compound, symmetry, functional, remark, result
Hf4AgAu, #123, r2SCAN, -, heat of formation -0.28 eV/atom
LiNd6O4(BO3)3F2, #15, r2SCAN, 4f levels left out, energy above the convex hull 0.0 meV/atom; theoretical density 5.81 g cm⁻³